Formula	Symmetry	Functional	Remark	ΔE relative to the P-43m configuration [meV atom⁻¹]
NaAu3ZrTe4 (sodium gold zirconium telluride)	Ima2	DFT-HSE06	doubtful: it includes the strain energy of another functional's geometry	95.27